r2SCAN meta-GGA run on rubidium sodium magnesium arsenide (RbNaMg2As2) (P4mm, no. 99) finished: unit cell volume = 161.6 Å³, number of formula units Z = 1
r2SCAN meta-GGA run on AuBi2InPt3Te (P3m1, no. 156) finished: unit cell volume (Z = 1) = 181.5 Å³
r2SCAN+U run on O12P3TiW (R3c, no. 161) finished: unit cell volume (hexagonal axes, 102 atoms) = 1388 Å³
r2SCAN+rVV10 run on yttrium cobalt nickel boride (YCoNiB2) (I-4m2, no. 119) finished: conventional cell volume (Z = 2) = 116.0 Å³, volume per atom = 11.60 Å³
r2SCAN+rVV10 run on tantalum tin selenide (TaSnSe4) (P-3m1, no. 164) finished: volume of the unit cell = 145.1 Å³, number of atoms in the cell = 6, volume per atom = 24.19 Å³
HSE06+D3 run on C6H5ClN2 (P-1) finished: unit cell volume (28 atoms) = 326.4 Å³, volume per atom = 11.66 Å³
r2SCAN meta-GGA run on lithium platinum silicide (Li2PtSi3) (P-6m2, no. 187) finished: volume of the unit cell = 88.80 Å³, number of formula units Z = 1
r2SCAN meta-GGA run on Zr-Ag-Au compound Zr2Ag3Au2 (Cmmm, no. 65) finished: unit cell volume (Z = 2) = 261.0 Å³
r2SCAN+D3(BJ)-ATM run on Ti-Ta-Ru-Al compound TiTaRuAl3 (Amm2, no. 38) finished: cell volume = 182.2 Å³, number of atoms in the cell = 12
DFT (PBEsol) run on lithium strontium gold oxide (LiSr2AuO4) (P4/mmm, no. 123) finished: unit cell volume (8 atoms) = 109.4 Å³
rVV10 run on Mn2CoS3O3 (Cm) finished: unit cell volume = 248.5 Å³, number of atoms in the cell = 18, volume per atom = 13.81 Å³
HSE06 hybrid DFT run on Sc-Ag compound Sc2Ag3 (I4/mmm, no. 139) finished: unit cell volume (Z = 2) = 194.5 Å³, volume per atom = 19.45 Å³
DFT (PBEsol) run on scandium selenide (Sc2Se3) (R-3c, no. 167) finished: unit cell volume (hexagonal axes, Z = 6) = 705.8 Å³, volume per atom = 23.53 Å³
r2SCAN+rVV10 run on silver scandium zirconium telluride (Ag3ScZrTe5) (P-1, no. 2) finished: volume of the unit cell = 2135 Å³, number of formula units Z = 8
r2SCAN+rVV10 run on Cd2O4Si (C2/m, no. 12) finished: cell volume V (Z = 2) = 148.6 Å³
r2SCAN meta-GGA run on strontium iron oxide (Sr3Fe2O7) (I4/mmm, no. 139) finished: volume of the unit cell (Z = 2) = 294.5 Å³, volume per atom = 12.27 Å³
DFT-LDA run on LaWN2 (P4/mmm) finished: cell volume V (4 atoms) = 55.07 Å³
r2SCAN meta-GGA run on Sr-Cu-Sn compound SrCu2Sn2 (C2/m, no. 12) finished: volume of the unit cell (10 atoms) = 223.4 Å³
DFT (PBEsol) run on PbAg2Se2 (P-3m1) finished: conventional cell volume (Z = 1) = 118.0 Å³
HSE06 hybrid DFT run on CdHgGeTe4 (C2) finished: unit-cell volume (Z = 2) = 496.5 Å³
DFT (PBEsol) run on Ti-Ni-Al compound Ti2NiAl3 (P6_3/mmc, no. 194) finished: cell volume V (Z = 2) = 174.8 Å³, volume per atom = 14.57 Å³
r2SCAN meta-GGA run on potassium iron oxide (K4Fe2O3) (Ama2, no. 40) finished: unit-cell volume = 768.6 Å³, number of atoms in the cell = 36, volume per atom = 21.35 Å³
r2SCAN meta-GGA run on AsCa2PRh2 (Pmc2_1, no. 26) finished: cell volume V = 240.5 Å³, number of formula units Z = 2
DFT (PBE) run on PrNi2Sb2 (P4/nmm) finished: unit-cell volume (Z = 2) = 202.0 Å³, volume per atom = 20.20 Å³